At the r²SCAN level, Pd5InS (P4/mmm) shows a magnitude of the S quadrupole coupling constant of 2.39 MHz and a S NQR frequency ν_NQR (highest line) of 1.20 MHz. At the r2SCAN+rVV10 level, Cs2Th2Se5 (Cmce) shows a magnitude of the Th quadrupole coupling constant of 536 MHz and a Th NQR frequency ν_NQR (highest line) of 158 MHz. According to r²SCAN, Ta2CrSi6 (C222) has a magnitude of the Cr quadrupole coupling constant of 5.83 MHz and a Cr NQR frequency ν_NQR (highest line) of 2.92 MHz. According to r²SCAN, AgCu2TiS4 (I-42m) has a magnitude of the S quadrupole coupling constant of 6.31 MHz and a S NQR frequency ν_NQR (highest line) of 3.16 MHz. At the r2SCAN+rVV10 level, KRe2O4F7 (P2/c) shows a magnitude of the Re quadrupole coupling constant of 1566 MHz and a Re NQR frequency ν_NQR (highest line) of 464 MHz. According to r²SCAN, Sr4OF6 (P4_2/nmc) has a magnitude of the O quadrupole coupling constant of 1.18 MHz and an O NQR frequency ν_NQR (highest line) of 0.354 MHz. At the r²SCAN level, Sc3MgZn2 (P4/mmm) shows a magnitude of the Zn quadrupole coupling constant of 0.543 MHz and a Zn NQR frequency ν_NQR (highest line) of 0.163 MHz. At the r²SCAN level, Ti2TaBi (P4/mmm) shows a magnitude of the Ta quadrupole coupling constant of 2405 MHz, a Ta NQR frequency ν_NQR (highest line) of 515 MHz, a main component Vzz of the EFG tensor at Bi of 2.57 ×10²¹ V/m², an asymmetry parameter of the electric field gradient at Bi of 0.00, a magnitude of the Bi quadrupole coupling constant of 26.2 MHz and a Bi NQR frequency ν_NQR (highest line) of 4.37 MHz.